- CdSbO2Cl [P21/m]: HSE E$_{form}$ -1.3 eV/atom
- Sc2C [P-3m1]: PET-OMat-S (machine-learned potential) E$_{form}$ -0.5 eV/atom
- GaZn$_2$Pd$_4$Mg [No. 38]: r²SCAN E$_{form}$ -0.6 eV/atom
- ordered Pb$_2$CdSe$_{2.5}$Te$_{0.5}$ [No. 164]: HSE E$_{form}$ -0.6 eV/atom
- CsRbAgBr4 [Cmcm]: r2SCAN+rVV10 E$_{form}$ -1.3 eV/atom
- Bi$_2$Rb$_3$CsO$_5$ [No. 8]: r²SCAN E$_{form}$ -1.4 eV/atom
- ZnCo$_2$CrN [No. 123]: r²SCAN E$_{form}$ -0.1 eV/atom
- Hf3InC2 [P63/mmc]: r²SCAN E$_{form}$ -0.9 eV/atom